First-principles data

Al$_5$Ag$_7$Y [Imm2]
functional: r²SCAN
atomic volume: 17.4 Å^3/atom

Tl$_2$Li$_2$STe$_3$ [C2], +1% biaxial strain in the (001) plane
functional: rev-vdW-DF2
atomic volume: 32.0 Å^3/atom